DFT results

rock-salt AgBr (space group Fm-3m) by r²SCAN+D4 => isotropic shear modulus 10.6 GPa, isotropic Young's modulus 29.5 GPa, isotropic Poisson's ratio 0.398, elastic constant C11 72.4 GPa, elastic constant C12 35.9 GPa, elastic constant C13 35.9 GPa [experiment: shear modulus = 9 GPa (rocksalt), Young's modulus = 25.3 GPa, Poisson's ratio = 0.399, C11 = 56.1 GPa (NaCl type, single crystal, 300 K), C12 = 33 GPa (rock-salt, single crystal, 300 K)]
Zr₄CoAg (space group P4/mmm, no. 123) by r2SCAN => field gradient Vzz (Co) -1.79 ×10²¹ V/m², field gradient's asymmetry (Co) 0.00, quadrupole coupling size (Co) 18.1 MHz, highest NQR line (Co) 3.89 MHz, field gradient Vzz (Ag) -4.70 ×10²¹ V/m², field gradient's asymmetry (Ag) 0.00
PdPt4B (space group C2/c) by r2SCAN => mean interband ε2 from 800 to 2500 nm 52
Fe₄Te₃Se (space group Imm2, no. 44) by r²SCAN+rVV10 => mean Bader charge (Fe) 0.57 e, mean Bader charge (Te) -0.51 e, mean Bader charge (Se) -0.74 e
HgPb₂Cl₄ (space group C2/m, no. 12) by MACE-MPA-0 (machine-learned potential) (remark: doubtful: it relaxed to a cell whose proportions differ from the given one's by over 8%) => volume 42 Å³ per atom
CH₂O₂·HF (space group Pnma, no. 62) by r²SCAN+rVV10 => energy above hull 111 meV/atom, cohesive energy 4.20 eV/atom, density 1.77 g/cm³
Ag₂Bi₂NpS₆ (space group C2/m, no. 12) by r²SCAN+rVV10 shifted to the HSE06 gap => calculated onset above band gap 0.31 eV, onset of direct absorption at 10 per μm 2.40 eV, direct absorption at 589 nm 3.4 per μm, efficiency of an ideal solar cell 0.5 μm thick by direct absorption 21.7 %
Rb₂LiPuBr₆ (space group P2₁/c, no. 14) by r²SCAN+rVV10 => sizes of spin moments (with spin-orbit coupling, Pu) 4.63 μB, net spin moment (with spin-orbit coupling) 4.86 μB per formula unit
BaS₂ (barium disulfide) (space group C2/c, no. 15) by r²SCAN+rVV10 => elastic constant (C44) 23.7 GPa, elastic constant (C55) 8.9 GPa, elastic constant (C66) 11.5 GPa, elastic constant (C15) -2.0 GPa, elastic constant (C25) 0.5 GPa, elastic constant (C35) 0.4 GPa
MnGeO (space group P1, no. 1) by r2SCAN => plasma frequency 3.82 eV, rms Fermi velocity 5.44 ×10⁵ m/s, resistivity times mean free path 21.3 ×10⁻¹⁶ Ω m², lowest plasma frequency 0.92 eV, highest plasma frequency 5.32 eV, resistivity times mean free path along best axis 13.8 ×10⁻¹⁶ Ω m²
BaLaCoO₄ (space group I4mm, no. 107) by r2SCAN => lowest optical phonon at the zone centre (negative if imaginary) 96.79 cm⁻¹
Nb₄Co₄Si₇ (space group I4/mmm, no. 139) by PBEsol+DMFT at 600 K with a fixed double counting => magnetic ions' share of the states at the poorer edge of the gap by DMFT, taken as 0 if there is no gap or a wide band sets it 0.00 %
cubic CdSe(110)/GeS(100) by r²SCAN+rVV10 => work of separation 0.28 J/m², shortest distance across 3.24 Å, interface dipole 0.16 eV
Hf₃SSe₂Te₃ (space group P3m1, no. 156), biaxially strained by -0.8% in the (0001) plane by r²SCAN+rVV10 => lattice constant a 3.800 Å, lattice constant c 19.50 Å, density 7.546 g/cm³, mean distance to the nearest neighbour 2.728 Å, shortest distance from Hf to its first shell of neighbours 2.540 Å, longest distance from Hf to its first shell of neighbours 2.853 Å
C₂Sb₂O₆S₂ (space group C2/c, no. 15), 6 GPa by rVV10 => volume 15 Å³ per atom
SrGaAsO (space group P6₃mc, no. 186), T = 600 K by r2SCAN => cubic forces at classical thermal displacements percent of harmonic 27, four phonon percent of heat carrying phonons scattering 16, tunnelling percent of conductivity 2